DFT results

Crystal	Space group	Method	Remark	Result
cubic Na3PSe3	P213	LDA	-	conventional cell volume (28 atoms) 648.2 Å³
tetragonal ErPt2Si2	P4/nmm	PBE	-	conventional cell volume 172.4 Å³; number of atoms in the cell 10; volume per atom 17.24 Å³
GaPSSe3	P1	vdW-DF-cx	-	conventional cell volume 150.1 Å³; number of formula units Z 1; volume per atom 25.01 Å³
monoclinic Ba2CaB2Se6	C2/m	N12	-	conventional cell volume 595.0 Å³; number of atoms in the cell 22
hexagonal Ca2LaCu6	P6/mmm	r2SCAN	-	conventional cell volume 179.4 Å³; number of formula units Z 1
monoclinic Mg2Au2Ga	C2/m	HSEsol	-	conventional cell volume (10 atoms) 185.2 Å³
monoclinic CoCuInSb	P2/m	MACE-MPA-0 (machine-learned potential)	-	conventional cell volume (8 atoms) 144.8 Å³
tetragonal TaNi2Al3	P4/mmm	PET-OMat-S (machine-learned potential)	-	conventional cell volume 81.39 Å³; number of formula units Z 1; volume per atom 13.57 Å³
Ca2PdAu3Ga2	P3m1	MACE-MPA-0 (machine-learned potential)	-	conventional cell volume (Z = 1) 166.7 Å³
cubic ZnNiP	F-43m	LAK	-	conventional cell volume (Z = 4) 170.5 Å³
tetragonal AgAuIn2Se4	I-4	r2SCAN	-	conventional cell volume 445.7 Å³; number of atoms in the cell 16
Sr4Pt	P2/m	r2SCAN	-	conventional cell volume (Z = 1) 231.5 Å³
Ta3MoCo2	Fmm2	r2SCAN	-	conventional cell volume (Z = 4) 358.3 Å³
orthorhombic HfTi2VS8	Pmmm	PBE	-	conventional cell volume 243.5 Å³; number of atoms in the cell 12; volume per atom 20.29 Å³
rhombohedral LaLuCu2O6	R32	PBEsol	-	conventional cell volume (hexagonal axes, 30 atoms) 328.0 Å³
hexagonal Pd3In2Ge	P6/mmm	OFR2	-	conventional cell volume 115.7 Å³; number of atoms in the cell 6
tetragonal Cr7Ir	I4/mmm	PBEsol	doubtful	conventional cell volume 186.3 Å³; number of formula units Z 2
La2Sc3	R-3m	PBEsol	-	conventional cell volume (hexagonal axes) 407.6 Å³; number of formula units Z 3
orthorhombic ZrNiSi3	Cmmm	BEEF-vdW	-	conventional cell volume 302.5 Å³; number of formula units Z 4; volume per atom 15.13 Å³
monoclinic Na12Nb4O15(O2)	Cm	HSE06	-	conventional cell volume 816.4 Å³; number of atoms in the cell 66
orthorhombic Ag2SnSe3	Cmc21	r²SCAN+rVV10	-	conventional cell volume (Z = 4) 656.6 Å³
tetragonal AuCuAl2Se4	I-4	r2SCAN	-	conventional cell volume 366.0 Å³; number of formula units Z 2; volume per atom 22.87 Å³
tetragonal TiMnPt2	I4/mmm	r2SCAN	-	conventional cell volume 120.2 Å³; number of formula units Z 2
CdZnSe2	P63mc	PBEsol	-	conventional cell volume 201.9 Å³; number of formula units Z 2